{"formula": "AgCu5Zn4", "sg": "P4/mmm", "case": "(101) surface, 5.7 Å film", "xc": "r²SCAN", "mean distance to the closest neighbouring atom [Å]": 2.488, "slab thickness between the outermost nuclei [Å]": 5.316, "minimum nearest-neighbour distance [Å]": 2.408}
{"formula": "BiY₄Te₂Se", "sg": "P2/m", "xc": "r²SCAN+rVV10", "computed electronic band gap [eV]": 0.00}
{"formula": "amorphous Sb₀.₀₇Te₀.₂₁Se₀.₇₂", "xc": "r²SCAN+rVV10", "ρ [g cm⁻³]": 4.795, "Young modulus [GPa]": 14.853, "avg. bond length [Å]": 2.528}
{"formula": "ruthenium disulphide (RuS₂)", "sg": "P4₂/mnm", "xc": "HSE06", "lowest optical phonon frequency at Γ (imaginary shown as negative) [cm⁻¹]": -44.84}
{"formula": "BaIn2O4", "sg": "P21/c", "xc": "LAK", "ΔEf [eV atom⁻¹]": -2.22}
{"formula": "Zr3Cd2O", "sg": "P4132", "xc": "r²SCAN+rVV10", "remark": "the magnetic order is undecided", "total magnetic moment per atom [μB/atom]": 0.11}
{"formula": "SrGeSeO₆", "sg": "P312", "xc": "HSE06", "computed min. direct gap [eV]": 4.92, "computed electronic band gap Eg with SOC included [eV]": 4.77}
{"formula": "Ti10CSb6", "sg": "P-31m", "xc": "r²SCAN", "density of states at the Fermi energy including spin-orbit interaction [per eV per atom]": 0.55}
{"formula": "UCl₂F₂", "sg": "C2/m", "xc": "r²SCAN+rVV10", "convex hull distance ΔE_hull [meV atom⁻¹]": 66, "cohesive energy per atom [eV atom⁻¹]": 5.13, "mass density [g cm⁻³]": 5.26, "ΔHf (incl. SOC) [eV atom⁻¹]": -3.049}
{"formula": "Cr₃W", "sg": "P4/mmm", "xc": "r²SCAN", "electric field gradient (EFG) Vzz at tungsten nuclei [×10²¹ V/m²]": -9.09, "(Vxx − Vyy)/Vzz at the W site": 0.00}
{"formula": "La6Ru3Au", "sg": "P21/m", "xc": "r²SCAN", "g(EF) [per eV per atom]": 0.64}
{"formula": "W2Fe6SiGe3", "sg": "I4mm", "xc": "MACE-MPA-0 (machine-learned potential)", "ΔEf [eV atom⁻¹]": -0.05}
{"formula": "Ni₆ScSi₄", "sg": "P-6m2", "xc": "r²SCAN", "unscreened free-electron (Drude) plasma energy [eV]": 3.15, "minimum unscreened plasma energy over polarizations [eV]": 2.91, "lowest plasmon energy ħω_pl [eV]": 19.10, "solar absorptance of an opaque sample [%]": 47, "daylight transmittance of a 10 nm film [%]": 27, "width of the photon-energy range with hyperbolic dispersion [eV]": 0.00}
{"formula": "BaSrHfSnO6", "sg": "F-43m", "xc": "r²SCAN", "atomic volume [Å³ per atom]": 14.0}
{"formula": "C6H5ClN2", "sg": "P-1", "xc": "HISS", "computed electronic band gap [eV]": 4.04}
{"formula": "pyrite-type zinc disulfide", "xc": "HSE06", "computed min. direct gap [eV]": 2.86, "computed electronic band gap Eg with SOC included [eV]": 2.50, "experimental value": "band gap = 2.7 eV"}
{"formula": "USr₂K₃Te₆", "sg": "C2/m", "xc": "r²SCAN+rVV10", "convex hull distance ΔE_hull [meV atom⁻¹]": 0.0, "cohesive energy per atom [eV atom⁻¹]": 3.77, "mass density [g cm⁻³]": 4.74, "ΔHf (incl. SOC) [eV atom⁻¹]": -1.471}
{"formula": "CaBa₅O₆", "sg": "C2/m", "xc": "GGA-PBEsol", "remark": "doubtful", "conduction-band effective mass [mₑ]": 0.51}
{"formula": "(0001)-oriented InBiTe₂ surface", "sg": "R-3m", "xc": "r²SCAN+rVV10", "valence band maximum below the vacuum level [eV]": 4.28}
{"formula": "In₆NP₄As", "sg": "R3", "case": "biaxially strained by +2% in the (0001) plane", "xc": "r²SCAN+rVV10", "remark": "doubtful: the gap is so narrow that the bands may be crossed or inverted", "computed electronic band gap [eV]": 0.04}
{"formula": "(100)-oriented Bi₃Ba₅O surface", "sg": "I4/mcm", "case": "2 Ba termination above Bi, from the bulk band edges", "xc": "r²SCAN+rVV10", "valence band maximum below the vacuum level [eV]": 2.05}
{"formula": "Mg2Ru2O7", "sg": "I4122", "case": "(101) surface", "xc": "r²SCAN", "surface energy [J m⁻²]": 1.10}
{"formula": "CdMg", "sg": "P4/mmm", "xc": "HSE03+SOC", "remark": "doubtful: it relaxed to a cell whose proportions differ from the given one's by over 8%", "computed electronic band gap [eV]": 0.00}
{"formula": "Rb2TlBiO4", "sg": "I-4", "xc": "r²SCAN", "electron DOS mass mde [mₑ]": 2.5, "effective DOS Nc (T = 300 K) [per cm³]": 9.8e+19, "energy difference between the first and second conduction bands [eV]": 1.72, "mh [mₑ]": 1.2, "effective hole mass for density of states calculations [mₑ]": 1.2, "valence-band effective DOS at 300 K [per cm³]": 3.2e+19}
{"formula": "V3AlB4", "sg": "Pmmm", "xc": "r²SCAN", "V 3d partial density of states at the Fermi level per eV per V atom": 1.02, "Al 3p partial density of states at the Fermi level per eV per Al atom": 0.085, "B 2p partial density of states at the Fermi level per eV per B atom": 0.069}
{"formula": "Sn₂Pb₂Se₂TeS", "sg": "Cm", "xc": "vdW-DF2", "ΔEf [eV atom⁻¹]": -0.54}
{"formula": "ε-Cu3Sn", "sg": "Pmmn", "xc": "GGA-PBEsol", "lowest optical phonon frequency at Γ (imaginary shown as negative) [cm⁻¹]": 91.29}
{"formula": "LaNi3Ge2", "sg": "P63/mmc", "xc": "r²SCAN", "La 5d partial density of states at the Fermi level per eV per La atom": 0.67, "La 4f partial density of states at the Fermi level per eV per La atom": 0.081, "Ni 3d partial density of states at the Fermi level per eV per Ni atom": 0.61, "Ge 4s partial density of states at the Fermi level per eV per Ge atom": 0.034, "Ge 4p partial density of states at the Fermi level per eV per Ge atom": 0.30}
{"formula": "TaInMg₂O₆", "sg": "R3", "xc": "r²SCAN", "conduction-band effective mass [mₑ]": 1.20}
{"formula": "Al₂MgSiAs₄", "sg": "I-4", "case": "temperature: 300", "xc": "Boltzmann equation in PET-MAD, on a structure that the potential relaxed and DFT didn't", "isotropic average of the lattice thermal conductivity κl at 300 K from MLP-based BTE calculations [W/m-K]": 34.75, "BTE-calculated κ_latt in the direction of easiest heat flow at 300 K (ML interatomic potential) [W/m-K]": 36.43, "lattice thermal conductivity along the least conductive direction at 300 K (BTE, machine-learned potential) [W/m-K]": 31.40, "lattice thermal conductivity anisotropy ratio κ_max/κ_min at 300 K (BTE, machine-learned potential)": 1.16, "average lattice thermal conductivity without isotope scattering at 300 K from the Boltzmann transport equation with a machine-learned interatomic potential [W/m-K]": 35.01, "average phonon linewidth-to-frequency ratio at 300 K from the Boltzmann transport equation with a machine-learned interatomic potential [%]": 0.39}
{"formula": "Rh₃NiSc₂", "sg": "R-3m", "xc": "r²SCAN", "interband ε2 at 0.5 eV": 97, "interband ε2 at 0.75 eV": 73, "interband ε2 at 1 eV": 53, "interband ε2 at 1.25 eV": 45, "interband ε2 at 1.5 eV": 38, "interband ε2 at 2 eV": 34}
{"formula": "FeAl2", "sg": "Fddd", "xc": "r²SCAN", "phonon free energy Fph(50 K) [meV atom⁻¹]": 52, "phonon free energy Fph(100 K) [meV atom⁻¹]": 50, "phonon free energy Fph(200 K) [meV atom⁻¹]": 41, "phonon free energy Fph(298 K) [meV atom⁻¹]": 24, "phonon free energy Fph(600 K) [meV atom⁻¹]": -71, "phonon free energy Fph(1000 K) [meV atom⁻¹]": -253}